Calculated properties

According to DFT-HSE06, a (110)-oriented AuCuPt4 surface (P4/mmm) (film thickness 5.9 Å) has a density of states within about 0.2 eV of the Fermi level of 0.565 states/eV per atom.
At the r2SCAN+D3(BJ)-ATM level, a (11-20)-oriented niobium gallium carbide surface (R-3m) (film thickness 6.2 Å) shows a density of states within about 0.2 eV of the Fermi level of 0.585 states/eV per atom.
At the DFT-HSE06 level, In3Sb2 (P-3m1) shows a density of states within about 0.2 eV of the Fermi level of 0.309 states/eV per atom.
According to DFT-PBEsol, RuTi3W2 (P4/mmm) has a density of states within about 0.2 eV of the Fermi level of 1.074 states/eV per atom, a shear modulus (Hill average) of 73.71 GPa, a Young's modulus (Hill average) of 198.4 GPa, an elastic constant C11 of 309.0 GPa, an elastic constant C12 of 179.8 GPa and an elastic constant C13 of 161.8 GPa.
At the DFT-HSE06 level, the (110) surface of Lu5Ir2 (C2/c) (11.6 Å film) shows a density of states within about 0.2 eV of the Fermi level of 0.585 states/eV per atom.
At the optB88-vdW level, palladium monotelluride (Fm-3m) (+1.5% isotropic strain within the (001) plane) shows a density of states within about 0.2 eV of the Fermi level of 0.676 states/eV per atom, a mean Fermi velocity of 8.909 10⁵ m/s, an energy relative to the unstrained cell of 6.377 meV/atom and a mean in-plane stress, positive in tension of 2.817 GPa.
According to DFT-HSE06, Sc2HfN3 (Immm) has a density of states within about 0.2 eV of the Fermi level of 0.148 states/eV per atom, a shear modulus (Hill average) of 187.6 GPa, a Young's modulus (Hill average) of 446.3 GPa, a Poisson's ratio (Hill average) of 0.190, a longitudinal speed of sound in a polycrystal of 8.040 km/s and a transverse speed of sound in a polycrystal of 4.976 km/s.
According to optB88-vdW, Ga2LaPdSi (I4mm) has a density of states within about 0.2 eV of the Fermi level of 0.365 states/eV per atom.
At the DFT (LDA) level, a sheet of Co2AsTe2 shows a density of states within about 0.2 eV of the Fermi level of 0.613 states/eV per atom.
At the DFT (LDA) level, C2FeSc (Amm2) (+1.6% biaxial strain in (001), no Poisson relaxation) shows a density of states within about 0.2 eV of the Fermi level of 0.609 states/eV per atom, a mean Fermi velocity of 2.229 10⁵ m/s, a spin polarisation near the Fermi level of -23.60 %, a largest spin moment on one atom of 0.656 μB, a magnetocrystalline anisotropy (positive for an easy axis) of 0.001 meV/atom and a magnetocrystalline anisotropy per volume (positive for an easy axis) of 0.021 MJ/m³.
At the DFT-PBEsol level, the (100) surface of Ba4Sr2Ca3 (C2/m) (9.4 Å film) (remark: doubtful) shows a density of states within about 0.2 eV of the Fermi level of 1.704 states/eV per atom.
According to DFT (LDA), dizirconium silicide (I4/mcm) (+1.6% isotropic strain within the (001) plane) has a density of states within about 0.2 eV of the Fermi level of 0.497 states/eV per atom.
At the DFT-r2SCAN level, Al2BiSbTe4 (P2/m) (pressurized to 2 GPa) shows a density of states within about 0.2 eV of the Fermi level of 0.444 states/eV per atom.
According to PBEsol+SOC, CrCo3 (Pmmm) has a density of states within about 0.2 eV of the Fermi level of 1.339 states/eV per atom, a largest spin moment on one atom of 1.167 μB and a largest orbital moment on one atom, in size of 0.054 μB.
According to DFT-PBEsol, a (100)-oriented In2MgSr2 surface (P4/mbm) (film thickness 11.9 Å) has a density of states within about 0.2 eV of the Fermi level of 0.768 states/eV per atom.
According to DFT-PBEsol, AgAuMg (I4mm) has a density of states within about 0.2 eV of the Fermi level of 0.298 states/eV per atom and a mean Fermi velocity of 11.64 10⁵ m/s.
At the DFT-HSE06 level, BCuMgRh2 (P4/mmm) (same cell size and shape as MgRh2PtB) shows a density of states within about 0.2 eV of the Fermi level of 0.091 states/eV per atom.
At the PBEsol+SOC level, MnHgSSe (P3m1) (remark: not the ground state) shows a density of states within about 0.2 eV of the Fermi level of 0.076 states/eV per atom, a largest spin moment on one atom of 4.247 μB and a largest orbital moment on one atom, in size of 0.015 μB.
At the MN12-SX level, AlB2-type HfB2 (P6/mmm) (+1.5% uniaxial strain along [11-20]) shows a density of states within about 0.2 eV of the Fermi level of 0.085 states/eV per atom.
According to DFT-PBEsol, Bi3Ga3InP (Amm2) has a density of states within about 0.2 eV of the Fermi level of 0.238 states/eV per atom, a shear modulus (Hill average) of 14.20 GPa, a Young's modulus (Hill average) of 38.45 GPa, a Poisson's ratio (Hill average) of 0.354, a longitudinal speed of sound in a polycrystal of 3.046 km/s and a transverse speed of sound in a polycrystal of 1.447 km/s.
At the rMS-RPBEl level, Mn3P (P6_322) (remark: not the ground state; doubtful: the cells may be in different spin or electronic states, so their differences needn't come from the stated change) shows a density of states within about 0.2 eV of the Fermi level of 0.710 states/eV per atom, a spin polarisation near the Fermi level of 15.89 % and a largest spin moment on one atom of 2.077 μB.
At the BEEF-vdW level, a (010)-oriented Ir3Mg2Zr surface (Cmmm) (film thickness 6.7 Å) (remark: doubtful) shows a density of states within about 0.2 eV of the Fermi level of 0.756 states/eV per atom.
According to DFT-r2SCAN, Sc4Se3Si (I4/mmm) (under uniaxial strain of +1% in the [100] direction) has a density of states within about 0.2 eV of the Fermi level of 0.414 states/eV per atom, an energy relative to the unstrained cell of 1.244 meV/atom and a uniaxial stress, positive in tension of 1.844 GPa.
According to DFT-r2SCAN, cerium fluorosulfide (P4/nmm) has a density of states within about 0.2 eV of the Fermi level of 1.564 states/eV per atom, a spin polarisation near the Fermi level of 98.00 % and a largest spin moment on one atom of 0.941 μB.